{"formula": "vertical PtO2/MoSi2N4 heterostructure of monolayers", "xc": "r2SCAN+rVV10 with HSE06 band edges", "remark": "this method failed a lab check: barrier for holes", "valence band offset (MoSi2N4 relative to PtO2) [eV]": 2.25}
{"formula": "vertical WSeTe/WTeS heterostructure of monolayers", "xc": "r2SCAN+rVV10 with HSE06 band edges", "remark": "this method failed a lab check: barrier for holes", "valence band offset (WTeS relative to WSeTe) [eV]": -1.282}
{"formula": "MoSi2N4 on ZrSeS", "xc": "r2SCAN+rVV10 with HSE06 band edges", "remark": "this method failed a lab check: barrier for holes", "valence band offset (ZrSeS relative to MoSi2N4) [eV]": -0.308}